Compound & Space group & Functional & Remark & Mean V spin magnetic moment including the spin polarization it induces [μB] \\
\hline
V6InGe & Pm-3 & DFT-r2SCAN & With all its spins parallel, the crystal lies 39 meV per spin above this order in r2SCAN, which is far less than in the model. So its spins don't follow the model, and none of these values can be relied on & 1.63 \\